DFT results

At the r2SCAN+rVV10 level, CrRa5N5 (C2/m, #12) shows a magnetic moment of 0.00 μB/formula unit.
At the DFT-r2SCAN level, Ru2Si3 (Pbcn, #60) shows a net magnetic moment of 0.00 μB/formula unit.
At the DFT-r2SCAN level, CuCa4NaRb2I12 (C2/m, #12) shows a net magnetic moment of 0.00 μB per formula unit.
At the DFT-PBEsol level, In2Pd2Sr (P4/nmm, #129) shows a magnetic moment per formula unit of 0.00 μB.
According to DFT-r2SCAN, NaTl2Bi (P42/mmc) has a magnetic moment per formula unit of 0.00 μB.
At the r2SCAN+rVV10 level, InCsCl2 (R-3m, #166) shows a magnetic moment per formula unit of 0.00 μB.
According to PBE+U, Nb5GdK2O15 (Cmmm, #65) (remark: another spin order may be lower) has a total magnetic moment of 6.99 μB/formula unit.
According to DFT-r2SCAN, CoPt3Fe2 (C2/m, #12) (remark: another spin order may be lower) has a magnetic moment per formula unit of 9.91 μB.